1. Bi2PdIrO8 (space group P2/m): DFT-r2SCAN volume of the unit cell 157.7 Å³, number of atoms in the cell 12
2. tetragonal LaPt2Ge2 (space group I4/mmm): DFT-PBEsol unit-cell volume 192.0 Å³, number of atoms in the cell 10
3. IrNi2ZnB (space group P4/mmm): PET-OMat-S (machine-learned potential) volume of the unit cell 59.89 Å³, number of formula units Z 1
4. Sr2SSe (space group P4/mmm): r2SCAN-L unit cell volume (4 atoms) 116.0 Å³, volume per atom 28.99 Å³
5. monoclinic InGa3BP5 (space group Cm): PET-OMat-S (machine-learned potential) cell volume V 400.1 Å³, number of formula units Z 2
6. Ca2Pd3AuIn2 (space group P3m1): DFT-r2SCAN cell volume V 167.5 Å³, number of formula units Z 1
7. hexagonal TiMnGe (space group P-62m): DFT-r2SCAN volume of the unit cell (Z = 3) 137.3 Å³
8. trigonal KRhTeO6 (space group P312): DFT-r2SCAN volume of the unit cell (Z = 1) 139.7 Å³, volume per atom 15.52 Å³
9. tetragonal Yb7Co4InGe12 (space group P4/m): DFT-r2SCAN cell volume (24 atoms) 443.3 Å³
10. tetragonal Ta8Pb (space group I4/mmm): DFT-PBEsol unit-cell volume 329.7 Å³, number of atoms in the cell 18
11. tetragonal ZrIr2Ga (space group P4/mmm): vdW-DF3-opt1 unit-cell volume (Z = 1) 62.75 Å³, volume per atom 15.69 Å³
12. rhombohedral GaSnO2 (space group R-3m): DFT-r2SCAN unit-cell volume (hexagonal axes, 12 atoms) 159.8 Å³
13. cubic BaReO3 (space group Pn-3): DFT-r2SCAN cell volume V (Z = 12) 858.6 Å³
14. trigonal SrCd2As2 (space group P-3m1): DFT-r2SCAN volume of the unit cell 129.8 Å³, number of formula units Z 1
15. monoclinic VMoSi2Ge2 (space group Cm): DFT-HSE06 conventional cell volume (12 atoms) 164.3 Å³
16. hexagonal SrPt3Zn2 (space group P6/mmm): DFT-PBEsol volume of the conventional unit cell 106.6 Å³, number of atoms in the cell 6, volume per atom 17.77 Å³
17. Ni2SiO4 (space group Fd-3m): DFT-r2SCAN volume of the unit cell 519.7 Å³, number of atoms in the cell 56
18. Gd2S3-type Sc2O3 (space group Pnma): DFT-PBEsol unit cell volume 202.7 Å³, number of atoms in the cell 20, volume per atom 10.14 Å³
19. orthorhombic Ba2SnTiO6 (space group Amm2): rigid-ion Morse (force field) (remark: doubtful) unit cell volume (Z = 2) 268.8 Å³
20. triclinic Ca2Bi2(PO4)3Cl (space group P1): r2SCAN+rVV10 unit cell volume (20 atoms) 280.6 Å³
21. monoclinic CoPdSi2 (space group P21/m): PET-OMat-S (machine-learned potential) unit cell volume 107.3 Å³, number of atoms in the cell 8
22. orthorhombic GaTaO4 (space group Pnc2): DFT-HSE06 volume of the unit cell 127.4 Å³, number of formula units Z 2, volume per atom 10.62 Å³
23. CaZnF5 (space group C2/c): PET-MAD-S 1.6 (machine-learned potential) unit cell volume 397.8 Å³, number of formula units Z 4, volume per atom 14.21 Å³
24. rhombohedral Sc3Ni7B2 (space group R-3m): DFT-r2SCAN unit cell volume (hexagonal axes) 429.1 Å³, number of formula units Z 3